| formula | functional | remark | result |
|---|---|---|---|
| PrMg2(110) [Fd-3m] deposited on ZrO2(110) [Pca2_1] | r2SCAN+rVV10 | this method failed a lab check: work of separation | interface separation energy 1.91 J m⁻² |
| PbSe(100) [Fm-3m] deposited on BaMg2As2(10-11) [P-3m1] | r2SCAN+rVV10 | - | interface separation energy 0.78 J m⁻²; d_min (film–substrate) 2.64 Å; dipole potential step across the interface 0.94 eV |